Simulation summary

| crystal | symmetry | system | functional | remark | volume [Å³ per atom] |
|---|---|---|---|---|---|
| Cu3Nd4Sb8 | P-42m, #111 | - | DFT (r2SCAN) | - | 25.4 |
| Co2Zr3 | C2/m, #12 | - | DFT (r2SCAN) | - | 17.9 |
| Pb4Cd2Te3Se3 | C2 | - | DFT (r2SCAN) | - | 30.4 |
| Ir2SiGeP2 | Pm, #6 | 1/1 superlattice | DFT (r2SCAN) | - | 15.6 |
| Ga3Zn3Sc2 | Pmmm, #47 | - | DFT (r2SCAN) | - | 16.5 |
| Pt2NiLa4 | C2/m, #12 | - | DFT (r2SCAN) | - | 28.7 |
| Bi2Ti | Fddd, #70 | - | DFT (r2SCAN) | - | 24.3 |
| MnCo3Ga4 | P4/mmm | +1% uniaxial strain along [001] | PET-OMat-S (machine-learned potential) | doubtful: it relaxed to a cell whose proportions differ from the given one's by over 8% | 12.4 |
| AlGaP2 | P63mc, #186 | - | DFT (r2SCAN) | - | 20.4 |
| Fe4MgY | F-43m, #216 | - | DFT (r2SCAN) | - | 15.7 |
| AuGeSe3 | Pm, #6 | - | r2SCAN+rVV10 | - | 26.4 |
| Ru2Sc4Li | R-3m, #166 | - | HISS | - | 18.9 |